Computed values

r2SCAN predicts that Co2Pd2Pt3 (C2/m) has a bulk modulus of 216 GPa. r2SCAN predicts that Sr2Ca6Ru (#225) has a bulk modulus of 16 GPa. PET-OMat-S (machine-learned potential) gives TiCuZnAl (Pmmm) a bulk modulus of 110 GPa. r2SCAN+rVV10 with HSE06 band edges predicts that the Fe(110)/ZnTiO3(0001) interface has an electron barrier of 1.41 eV. HSE06+SOC gives electrons in the conduction band of ordered CuIn0.5Al0.5Se2 (#82) a Seebeck coefficient at 600 K (doping 1e+18 per cm³) of -334 μV/K, a Seebeck coefficient at 600 K (doping 1e+19 per cm³) of -155 μV/K and a Seebeck coefficient at 600 K (doping 1e+20 per cm³) of -49 μV/K. r2SCAN gives Ru2CrGe (#225) (at a temperature of 600 K) a frequency below which heat is carried (50%) of 147 cm-1 and a frequency below which heat is carried (90%) of 215 cm-1. PBEsol predicts that MoGeO2 (#12) (-1% (010) biaxial strain) (remark: doubtful; without LO-TO splitting) has a highest zone-center phonon frequency of 604 cm-1. r2SCAN0 gives CsCeCdSe3 (Cmcm) a calculated least direct gap of 4.06 eV. Measurements on it find a band gap of 2.4 eV (orthorhombic). r2SCAN predicts that Cu2ZnIn2S5 (Cm) has a formation energy of -0.70 eV/atom. r2SCAN predicts that MnAu4Al (#12) has a log moment slope with log volume of 0.33 and a hydrostatic bulk modulus of 137 GPa. r2SCAN+rVV10 gives Ca3BiP (#59) an energy above hull of 16 meV/atom, a cohesive energy of 3.75 eV/atom, a density of 4.09 g/cm³ and a formation energy with spin-orbit coupling of -1.197 eV/atom. r2SCAN gives Ba7Pt(BO3)6 (#148) (at a temperature of 300 K) a frequency below which heat is carried (50%) of 38 cm-1 and a frequency below which heat is carried (90%) of 100 cm-1. r2SCAN predicts that α-Ga4GeO8 (C2/m) has a density of 5.65 g/cm³, an energy above competing phases of 1 meV/atom and a cohesive energy of 4.94 eV/atom. r2SCAN+rVV10 predicts that I4/mmm BaO2(001) on P-1 HfZrO4(001) [baddeleyite (001)] has a work of separation of 1.08 J/m², a shortest distance across of 2.29 Å and an interface dipole of -1.88 eV. r2SCAN gives the (101) surface of Ca2HfO4 (Pbam) a surface energy of 1.25 J/m2. r2SCAN+rVV10 predicts that La3Y2Se6 (#166) has a nearest neighbours (Y–Se) of 2.76 Å and a nearest neighbours (La–Se) of 3.00 Å. r2SCAN predicts that Rb2PtH4 (P42/mnm) has a rms displacement along one axis at 0 K (Rb) of 0.057 Å, a rms displacement along one axis at 0 K (Pt) of 0.042 Å and a rms displacement along one axis at 0 K (H) of 0.152 Å. PBEsol gives ordered Cd0.25Hg0.75Te (#121) a volume of 34.4 Å³/atom. r2SCAN+rVV10 predicts that amorphous Ga30Se70 (remark: a learned potential made the glass; this method failed its lab check; its conductivities tend to be low) has a Allen-Feldman thermal conductivity (600 K) of 0.177 W/(m K). r2SCAN predicts that Ni2RhZn (#139) has a states at the Fermi level per eV per atom of its element (Ni 3d) of 0.61, a states at the Fermi level per eV per atom of its element (Rh 4d) of 0.74 and a states at the Fermi level per eV per atom of its element (Zn 3d) of 0.016. vdW-DF2 gives AlB2-type TaB2 a longitudinal speed of sound of 6.35 km/s, a transverse speed of sound of 3.58 km/s and a Debye temperature of 554 K. When it is measured, the Debye temperature is 545 K. rev-vdW-DF2 gives In2Al2P3Sb (Pmm2) a calculated smallest direct gap of 0.383 eV. PBEsol predicts that ZnSiO3 (#155) has a calculated smallest direct gap of 3.575 eV. r2SCAN predicts that Ba2Au3 (#63) has a volume of 30.9 Å³/atom.